First-principles data

r2SCAN meta-GGA gives rhombohedral Zn₁₇ScSr (space group R3m, No. 160) an elastic stiffness C11 of 155 GPa, an elastic stiffness C12 of 56.4 GPa, an elastic stiffness C13 of 44.6 GPa, an elastic stiffness C33 of 172 GPa, an elastic stiffness C44 of 50.1 GPa and an elastic stiffness C14 of -2.7 GPa.
r2SCAN meta-GGA predicts that rhombohedral MgBiO₃ (space group R3̄, No. 148) has an elastic stiffness C11 of 237 GPa, an elastic stiffness C12 of 90.1 GPa, an elastic stiffness C13 of 81.7 GPa, an elastic stiffness C33 of 213 GPa, an elastic stiffness C44 of 67.7 GPa and an elastic stiffness C14 of -2.9 GPa.